{"formula": "BaCoF4", "sg": "I41/a", "xc": "r²SCAN+U", "density ρ [g/cc]": 4.51, "experiment": "BaCoF4 (Cmc21): density 4.98 g/cm³ (single crystal)"}
{"formula": "Zr3Nb2Si3B", "sg": "P6_3/mcm, no. 193", "xc": "r²SCAN", "average volume per atom [Å3/atom]": 16.3}
{"formula": "Bi2O3", "sg": "Pnma, no. 62", "xc": "r²SCAN", "density ρ [g/cc]": 9.33, "formation energy with respect to competing phases [meV atom⁻¹]": 49, "energy of cohesion [eV per atom]": 3.85, "experiment": "Bi2O3 (P21/c): cohesive energy 1735.6 kJ/mol, or 3.5977 eV per atom (298 K, standard enthalpy of atomisation); Bi2O3 (α, P21/c): density 9.2 g/cm³ (directly measured density)"}
{"formula": "BaAlSiH", "sg": "P3m1, no. 156", "case": "-0.8% uniaxial strain parallel to [0001]", "xc": "PBE0@PBE", "theoretical band gap Eg [eV]": 1.70}
{"formula": "MgZr2N3Cl", "sg": "P4/mmm, no. 123", "xc": "r²SCAN", "c44 [GPa]": 20.47, "Voigt-Reuss-Hill Poisson ratio ν_VRH": 0.319}
{"formula": "SnO", "sg": "Iba2, no. 45", "xc": "r²SCAN+rVV10", "average electron effective mass [mₑ]": 0.50}
{"formula": "GaBAsSb", "sg": "R3m, no. 160", "xc": "PET-OMat-S (machine-learned potential)", "GH [GPa]": 48.14, "polycrystalline Young's modulus (Hill) [GPa]": 118.7, "c11 [GPa]": 142.0, "c12 [GPa]": 40.68, "c13 [GPa]": 34.17, "c33 [GPa]": 165.1}
{"formula": "Li5Al3Si2P2", "sg": "P-4m2", "xc": "a calculation of effective masses (r²SCAN on HSE06's structure, without spin-orbit coupling)", "direction-averaged hole mass [mₑ]": 0.36, "DOS effective mass of electrons mde [mₑ]": 0.48, "m*e along the lightest axis [mₑ]": 0.28, "effective electron mass mn* in the direction of largest mass [mₑ]": 0.94, "vertical energy gap from the conduction band edge to the next band up [eV]": 0.76, "hole DOS mass [mₑ]": 1.13}
{"formula": "Li3AuSe2", "sg": "P4_2/mcm, no. 132", "xc": "r²SCAN", "density ρ [g/cc]": 5.18, "formation energy with respect to competing phases [meV atom⁻¹]": 26, "energy of cohesion [eV per atom]": 3.27}
{"formula": "skippenite (Bi2Se2Te)", "sg": "R-3m", "case": "sheet, 2 layers", "xc": "PBE+D3(BJ)", "surface ionization energy [eV]": 5.49}
{"formula": "Y2NiPt", "sg": "Amm2, no. 38", "xc": "r²SCAN", "density ρ [g/cc]": 8.44, "formation energy with respect to competing phases [meV atom⁻¹]": 0, "energy of cohesion [eV per atom]": 5.51, "density of states at the Fermi level [per eV per atom]": 0.73}
{"formula": "MgLaLuO4", "sg": "I4mm, no. 107", "case": "external pressure of 1.5 GPa", "xc": "GGA-PBEsol", "a-axis lattice constant [Å]": 3.795, "unit-cell parameter c [Å]": 11.94, "density ρ [g/cc]": 7.769, "average nearest-neighbour interatomic distance [Å]": 2.041, "smallest first-neighbour distance of oxygen [Å]": 1.898, "maximum distance from O to its first-shell neighbors [Å]": 2.274}